First-principles data

- Cs2PuBr3Cl3 (P1): HSE06+SOC (remark: doubtful: it includes the strain energy of another functional's geometry) ΔH_mix relative to Cs2PuCl6 (P-3m1) and Cs2PuBr6 (P-3m1) 2.482 meV/atom